When KRbNaHoF6 (P4/nmm, No. 129) is calculated with B3LYP (remark: another spin order may be lower), the net magnetic moment is 4.0 μB per formula unit. When KSrTiOsO6 (Fddd) is calculated with r²SCAN+U, the total spin moment is 0.00 μB per formula unit. We ran r²SCAN+rVV10 on InAlTeO6 (P-31c) and found that its net moment is 0.00 μB/formula unit. We ran r²SCAN+rVV10 on Sr3GeBr2 (Immm) and found that its magnetic moment is 0.00 μB/formula unit. We ran optB86b-vdW on PbGeBr2Cl2 (Pm, No. 6) and found that its magnetic moment is 0.00 μB per formula unit. When LuGa(BO3)2 (R-3, No. 148) is calculated with r²SCAN+rVV10, the magnetic moment is 0.00 μB/formula unit. When LuVBiO (Pmma, No. 51) is calculated with hybrid DFT (HSE06), the magnetic moment is 0.00 μB/formula unit. When SrMn2P2 (I4/mmm, No. 139) is calculated with r²SCAN+rVV10, the magnetic moment is 0.00 μB/formula unit. We ran DFT (r2SCAN) on La3Co4Ga2 (C2/m, No. 12) and found that its magnetic moment is 0.00 μB/formula unit. When Ba3PtCrO6 (C2/c, No. 15) is calculated with DFT (r2SCAN), the magnetic moment is 0.00 μB/formula unit. We ran r²SCAN+U on ScCrF5 (P2_1/c, No. 14) and found that its net moment per formula unit is 4.00 μB. We ran DFT-PBEsol on Bi2FeAlO6 (P4/mmm, No. 123) (remark: doubtful; another spin order may be lower) and found that its magnetic moment is 2.31 μB per formula unit. We ran hybrid DFT (HSE06) on La2Er2In2O (I4/mmm, No. 139) (remark: another spin order may be lower) and found that its total magnetic moment is 5.99 μB per formula unit. When CoAg4Cu5 (P3m1) is calculated with DFT (LDA) (remark: another spin order may be lower), the net magnetic moment per f.u. is 1.59 μB. We ran DFT (r2SCAN) on La3FeAl2O9 (P4/mmm, No. 123) (remark: another spin order may be lower) and found that its total magnetic moment is 2.31 μB/formula unit. When double perovskite Ba2ScTaO6 is calculated with DFT (r2SCAN), the total magnetic moment is 0.00 μB/formula unit.